HSE06 + spin-orbit coupling gives germanium selenide (R-3m, #166) an intrinsic a-axis thermopower at 300 K of -282 μV K⁻¹, an intrinsic a-axis thermopower at 600 K of -155 μV K⁻¹, an intrinsic a-axis thermopower at 900 K of -114 μV K⁻¹, a Seebeck coefficient along c at zero doping and T = 300 K of 17 μV K⁻¹, a Seebeck coefficient along c at zero doping and T = 600 K of -12 μV K⁻¹ and a Seebeck coefficient along c at zero doping and T = 900 K of -22 μV K⁻¹.
r²SCAN + spin-orbit coupling predicts that electrons in TaNiAs (Pnma, #62) (remark: The undoped crystal's own electrons and holes change the coefficient by 10 μV/K or more up to 10²⁰ per cm³ at 300 K, up to 10²¹ at 600 K and up to 10²¹ at 900 K, and the second set's often at heavier doping and lower temperature too. Those values, of which some even have their sign reversed, hang on the overlap, and on giving electrons and holes the same relaxation time. r2SCAN can close a real gap. HSE06 gives these bands no gap) has a maximum PF/τ at 300 K of 20 ×10¹⁰ W/(m K² s), a maximum PF/τ at 600 K of 36 ×10¹⁰ W/(m K² s) and a maximum PF/τ at 900 K of 22 ×10¹⁰ W/(m K² s).
DFT-r2SCAN predicts that AgCuPtF6 (P42nm, #102) has an electron mass m* in the basal (ab) plane of 1.1 m₀ and an electron effective mass along the c axis of 24 m₀.
DFT-HSE06 gives HfZrNi2Si2Ge2 (Pmm2, #25) (1/1 superlattice) a mean atomic volume of 15.4 Å3/atom.
DFT-r2SCAN predicts that the O 1s core level of LaNb7O19 (P321, #150) (reference: IrO2, in space group 136) has an electron binding energy with the valence band edge E_v taken as zero of 527.91 eV, a shift in binding energy of -2.09 eV, a core-level shift excluding final-state screening of -3.16 eV and a final-state contribution to the CLS of 1.07 eV.
HSE06 + spin-orbit coupling predicts that AlP0.4375Sb0.5625/GaP0.4375Sb0.5625 on In0.625Al0.375P(001) has a band offset CBM(GaP0.4375Sb0.5625) − CBM(AlP0.4375Sb0.5625) of 0.305 eV, a band offset VBM(AlP0.4375Sb0.5625) − VBM(GaP0.4375Sb0.5625) of -0.391 eV, a theoretical band gap E_g of AlP0.4375Sb0.5625 of 1.259 eV and a theoretical band gap E_g of GaP0.4375Sb0.5625 of 1.173 eV.
DFT-r2SCAN predicts that MnCm6Si2S14 (P3, #143) has a Mn-projected spin moment magnitude from a calculation with spin-orbit coupling of 4.25 Bohr magnetons and an abs(m_s) on Cm (SOC) of 6.54 Bohr magnetons.
HSE12 gives WAl (Fd-3m, #227) a mean atomic volume of 14.9 Å3/atom.
DFT-r2SCAN gives CaPt3Si (P4mm, #99) a net spin moment of 0.00 Bohr magnetons per atom.
r²SCAN+rVV10 with HSE06 band edges predicts that a vacancy on the tellurium sublattice in indium(III) telluride (I41md, #109) (8b site (0, 0.24, 0.23), under growth conditions most favorable to the defect) has an energy of formation for net charge +2 with the electron chemical potential at the VBM of 1.08 eV, an energy of formation for net charge +1 with the electron chemical potential at the VBM of 1.94 eV, an energy of formation for net charge 0 with the electron chemical potential at the VBM of 1.54 eV, an energy of formation for net charge -1 with the electron chemical potential at the VBM of 2.78 eV and an energy of formation for net charge -2 with the electron chemical potential at the VBM of 4.11 eV.
MACE-MPA-0+D3(BJ) (machine-learned potential) gives CClF3 (Cmc21) (at 6 GPa) a lowest optical-branch frequency at the BZ center (negative for an imaginary mode) of 77.73 cm^-1.
DFT-r2SCAN gives Ta3Mo (Fm-3m, #225) a root-mean-square band velocity at E_F of 6.80 10⁵ m/s, a plasma frequency for light polarized along a of 8.36 eV, an unscreened plasma frequency along b of 8.36 eV and a plasma frequency for light polarized along c of 8.36 eV.